DFT results

With r2SCAN+rVV10, we obtain for the (111) face of BaS4Sr3 in P4/mmm, No. 123 (SrS termination above SrS and SrS, from the bulk band edges) a surface ionization energy of 4.81 eV.

Calculations on the (10-14) face of B2O6TlY in R-3, No. 148 with DFT (r2SCAN) yield a surface ionization energy of 6.65 eV.

Calculations on the (10-11) face of Ba2H3I in P-3m1, No. 164 (a half-occupied layer of H termination above H and Ba2I, from the bulk band edges) with DFT (r2SCAN) yield a surface ionization energy of 4.26 eV.

Calculations on the (001) face of Ni4Sb4Ti3 in I-42m, No. 121 (TiSb2 termination above 2 Ni, from the bulk band edges) with DFT (r2SCAN) yield a surface ionization energy of 4.90 eV.

Calculations on the (010) face of Cl2Cs2F4Ti in C2/m, No. 12 (10.3 Å thick) with DFT (PBEsol) yield a surface ionization energy of 7.07 eV.

With hybrid DFT (HSE06), we obtain for the (001) face of As3In4P in Pmm2, No. 25 (In termination above 2 As, from the bulk band edges) a surface ionization energy of 5.08 eV.

Calculations on the (100) face of AlO4V in C222_1, No. 20 (Al termination above 2 O, from the bulk band edges) with DFT (r2SCAN) yield a surface ionization energy of 8.41 eV.

With DFT (r2SCAN), we obtain for the (10-2) face of FMoO4Tb in P2_1/c, No. 14 (O termination above F and 2 O, from the bulk band edges) (remark: 4f levels left out) a surface ionization energy of 8.11 eV.

With BEEF-vdW, we obtain for the (110) face of MgTe4Y2 in C2/m, No. 12 (12.2 Å thick) a surface ionization energy of 5.46 eV.

With hybrid DFT (HSE06), we obtain for the (10-10) face of majindeite (Mg2Mo3O8) (2 O termination above Mg2O2, from the bulk band edges) a surface ionization energy of 6.85 eV.

With r2SCAN+U, we obtain for the (001) face of Gd2O7V2 in C2, No. 5 (V termination above O, from the bulk band edges) a surface ionization energy of 4.27 eV.

Calculations on the (10-10) face of OZn in P6_3mc, No. 186 (Zn3O3 termination above Zn3O3, from the bulk band edges) with hybrid DFT (HSE06) yield a surface ionization energy of 6.97 eV. Experiment gives OZn (zincite, P63mc) a surface ionisation energy of 7.8 eV (film, nanostructure, nanocrystalline coating, surface not cleaned in vacuum, XPS valence band edge).

With r2SCAN+U, we obtain for the (010) surface of MnTaO4 in P2/c (ending in 2 O over Mn, from the bulk band edges) a surface ionization energy of 6.30 eV.

Calculations on the (110) face of Ga2In6O8Pt in Fm-3m, No. 225 (a half-occupied layer of In termination above 2 O, from the bulk band edges) with DFT (r2SCAN) yield a surface ionization energy of 4.72 eV.

Calculations on the (100) face of CuGe2O7Sr2 in P-42_1m, No. 113 (4.1 Å thick) with SOGGA yield a surface ionization energy of 4.82 eV.

With DFT (r2SCAN), we obtain for the (01-12) face of Fe3Ge2V2 in R3m, No. 160 (Fe termination above 2 Ge, from the bulk band edges) a surface ionization energy of 4.59 eV.